Simulation summary

Cu$_{2}$O (cuprous oxide) (space group Imma) by PET-MAD-S 1.6 (machine-learned potential) (remark: doubtful: it relaxed to a cell whose proportions differ from the given one's by over 8%) -> conventional cell volume 158.9 Å³, number of formula units Z 4
Mg$_{2}$Cd$_{3}$S$_{4}$Te (space group R3m) by DFT-r2SCAN -> conventional cell volume (hexagonal axes) 789.4 Å³, number of formula units Z 3
P (phosphorus) (space group P2/m) by vdW-DF-cx -> conventional cell volume 74.68 Å³, number of atoms in the cell 4
Pt$_{5}$NiAg$_{4}$ (space group P4/mmm) by DFT-PBEsol -> conventional cell volume (10 atoms) 151.2 Å³, volume per atom 15.12 Å³
WTaC (space group R3m) by DFT-PBE -> conventional cell volume (hexagonal axes) 119.4 Å³, number of atoms in the cell 9
Mg5LaAg4 (space group P4/mmm) by PET-MAD-S 1.6 (machine-learned potential) -> conventional cell volume 201.6 Å³, number of atoms in the cell 10, volume per atom 20.16 Å³
Ni$_{3}$Fe$_{2}$CrO$_{7}$F (space group Imma) by r2SCAN+U -> conventional cell volume 588.6 Å³, number of atoms in the cell 56
Ti$_{2}$PdAu (space group Pmm2) by MACE-MPA-0 (machine-learned potential) -> conventional cell volume (Z = 1) 65.03 Å³, volume per atom 16.26 Å³
HfTiGe$_{2}$AsTe (space group P4/nmm) by r2SCAN+rVV10 -> conventional cell volume 233.9 Å³, number of formula units Z 2
NaMn$_{7}$O$_{12}$ (space group Im-3) by r2SCAN+U -> conventional cell volume 392.8 Å³, number of formula units Z 2
Ge$_{2}$Si (space group P3m1) by SevenNet-l3i5 (machine-learned potential) -> conventional cell volume 135.0 Å³, number of atoms in the cell 6
GeSi$_{5}$ (space group Imm2) by DFT-PBEsol -> conventional cell volume 246.6 Å³, number of formula units Z 2
TaSbO$_{5}$ (space group I4mm) by SevenNet-0 (machine-learned potential) -> conventional cell volume 263.9 Å³, number of formula units Z 2
Cs$_{2}$Bi$_{2}$Ni$_{2}$O$_{7}$ (space group P-3m1) by PBE+U -> conventional cell volume 282.0 Å³, number of formula units Z 1
BaPd2P2 (space group P4/mmm) by DFT-PBEsol -> conventional cell volume 99.66 Å³, number of atoms in the cell 5
Pb2In2O5 (space group P4/mmm) by DFT-HSE06 -> conventional cell volume 139.6 Å³, number of atoms in the cell 9
Na2Be2PAs (space group P-6m2) by vdW-DF-cx -> conventional cell volume 108.8 Å³, number of formula units Z 1, volume per atom 18.14 Å³
ZrNi$_{2}$Si$_{2}$ (space group Fmmm) by HISS -> conventional cell volume 266.9 Å³, number of formula units Z 4
open-framework silicon (Si24) by DFT-PBE -> conventional cell volume (24 atoms) 527.6 Å³
γ-dicalcium silicate by r2SCAN+D3(BJ) -> conventional cell volume (28 atoms) 379.2 Å³
SnO$_{2}$ (tin dioxide) (space group C222$_{1}$) by SevenNet-0+D3(BJ) (machine-learned potential) -> conventional cell volume 492.4 Å³, number of formula units Z 8, volume per atom 20.51 Å³
WHfO$_{4}$ (space group Pnc2) by RPBE -> conventional cell volume 146.4 Å³, number of formula units Z 2
Ca$_{2}$Ga$_{3}$Al (space group Fmmm) by DFT-r2SCAN -> conventional cell volume (48 atoms) 1114 Å³
Fe$_{2}$RuNiB$_{2}$ (space group Fmm2) by DFT-PBE -> conventional cell volume 232.0 Å³, number of formula units Z 4